CdMgSe₂Te₂Zn₂ (Pm) | hybrid DFT (HSE06) | formation energy: -0.82 eV per atom
GeRh₄Zn₃ (P4/mmm) | DFT (r2SCAN) | formation energy: -0.55 eV per atom
GeO₈SiTi₂ (Pmma) | DFT (r2SCAN) | formation energy: -2.83 eV per atom
CdPt₂Zn (P4/mmm) | DFT (r2SCAN) | formation energy: -0.53 eV per atom
As₄Ba₂MgZn (I4̄m2) | DFT-PBEsol | formation energy: -0.77 eV per atom
CuGaHg₂SSe₂Te (P1) | DFT-PBEsol | formation energy: -0.29 eV per atom
BiCInOY₆ (F4̄3m) | SCAN | formation energy: -1.20 eV per atom
BaRbSb (F4̄3m) | r²SCAN+rVV10 (remark: doubtful: it includes the strain energy of another functional's geometry) | formation energy: -0.90 eV per atom